According to r²SCAN, Ca3ZnAl3Si2 [P-62m] has a CIE L* of 81, a CIELAB a* (+ red, − green) of 0.00, a CIELAB b* (+ yellow, − blue) of 1 and a C* value in CIELAB color space of 1.
At the r²SCAN level, Pt3In2Si [Cmcm] shows a CIE L* of 79, a CIELAB a* (+ red, − green) of -2, a CIELAB b* (+ yellow, − blue) of 4 and a C* value in CIELAB color space of 5.
According to r²SCAN, SrFeZnGa2 [P4/mmm] has a CIE L* of 78, a CIELAB a* (+ red, − green) of 2, a CIELAB b* (+ yellow, − blue) of 2 and a C* value in CIELAB color space of 3.
At the r²SCAN level, Rh4CuZn5 [P4/mmm] shows a CIE L* of 79, a CIELAB a* (+ red, − green) of 1, a CIELAB b* (+ yellow, − blue) of -1 and a C* value in CIELAB color space of 2.
According to r2SCAN+rVV10, BiPtTe [Pmn21] has a CIE L* of 78, a CIELAB a* (+ red, − green) of 3, a CIELAB b* (+ yellow, − blue) of -2 and a C* value in CIELAB color space of 4.
At the r²SCAN level, AuSbAs2 [R3m] shows a CIE L* of 95, a CIELAB a* (+ red, − green) of 0.00, a CIELAB b* (+ yellow, − blue) of 0.00 and a C* value in CIELAB color space of 0.00.
At the r²SCAN level, Y4RhSb [P21/m] shows a CIE L* of 71, a CIELAB a* (+ red, − green) of 2, a CIELAB b* (+ yellow, − blue) of -2 and a C* value in CIELAB color space of 2.
At the r²SCAN level, CaYPt2Ga2 [P-3m1] shows a CIE L* of 78, a CIELAB a* (+ red, − green) of 4, a CIELAB b* (+ yellow, − blue) of 12 and a C* value in CIELAB color space of 13.
At the r²SCAN level, Ba2AlSi [Amm2] shows a CIE L* of 69, a CIELAB a* (+ red, − green) of 1, a CIELAB b* (+ yellow, − blue) of -4 and a C* value in CIELAB color space of 5.
According to r²SCAN, Sr2Pt4Sb3As [P-4m2] has a CIE L* of 76, a CIELAB a* (+ red, − green) of -2, a CIELAB b* (+ yellow, − blue) of 16 and a C* value in CIELAB color space of 16.
According to r2SCAN+U, Ba2NiRuO6 [Fm-3m] has a CIE L* of 64, a CIELAB a* (+ red, − green) of -2, a CIELAB b* (+ yellow, − blue) of -5 and a C* value in CIELAB color space of 5.
At the r²SCAN level, Pd3VS4 [P-43m] shows a CIE L* of 63, a CIELAB a* (+ red, − green) of 2, a CIELAB b* (+ yellow, − blue) of 3 and a C* value in CIELAB color space of 3.
According to r2SCAN+rVV10, AgSbTe [C2/m] has a CIE L* of 77, a CIELAB a* (+ red, − green) of 0.00, a CIELAB b* (+ yellow, − blue) of -2 and a C* value in CIELAB color space of 2.
According to r²SCAN, VMoCr2 [Fm-3m] has a CIE L* of 82, a CIELAB a* (+ red, − green) of -3, a CIELAB b* (+ yellow, − blue) of 0.00 and a C* value in CIELAB color space of 3.
According to r²SCAN, SrAl7 [Fm-3m] has a CIE L* of 92, a CIELAB a* (+ red, − green) of 0.00, a CIELAB b* (+ yellow, − blue) of -1 and a C* value in CIELAB color space of 1.
According to r²SCAN, MgCu3Ga3 [R-3] has a CIE L* of 77, a CIELAB a* (+ red, − green) of -1, a CIELAB b* (+ yellow, − blue) of -8 and a C* value in CIELAB color space of 8.
At the r²SCAN level, Sr2PtAlO6 [P-1] shows a CIE L* of 41, a CIELAB a* (+ red, − green) of -1, a CIELAB b* (+ yellow, − blue) of -5 and a C* value in CIELAB color space of 5.
According to r²SCAN, ScAg2Zn6 [Immm] has a CIE L* of 85, a CIELAB a* (+ red, − green) of 0.00, a CIELAB b* (+ yellow, − blue) of 2 and a C* value in CIELAB color space of 2.
At the r²SCAN level, Sr3Pt4Zn7 [C2/m] shows a CIE L* of 83, a CIELAB a* (+ red, − green) of 0.00, a CIELAB b* (+ yellow, − blue) of 11 and a C* value in CIELAB color space of 11.
At the r²SCAN level, YNb6Sn6 [P6/mmm] shows a CIE L* of 75, a CIELAB a* (+ red, − green) of 2, a CIELAB b* (+ yellow, − blue) of 3 and a C* value in CIELAB color space of 4.
At the r²SCAN level, ScTaSbO6 [P42nm] shows a CIE L* of 52, a CIELAB a* (+ red, − green) of 0.00, a CIELAB b* (+ yellow, − blue) of 17 and a C* value in CIELAB color space of 17.
At the r²SCAN level, Cr4GeSiC2 [P-6m2] shows a CIE L* of 75, a CIELAB a* (+ red, − green) of 2, a CIELAB b* (+ yellow, − blue) of 2 and a C* value in CIELAB color space of 3.
According to r²SCAN, YIrO5 [C2/c] has a CIE L* of 65, a CIELAB a* (+ red, − green) of -5, a CIELAB b* (+ yellow, − blue) of 15 and a C* value in CIELAB color space of 15.
According to r²SCAN, Mg4IrZn [I4/mcm] has a CIE L* of 84, a CIELAB a* (+ red, − green) of 2, a CIELAB b* (+ yellow, − blue) of 9 and a C* value in CIELAB color space of 9.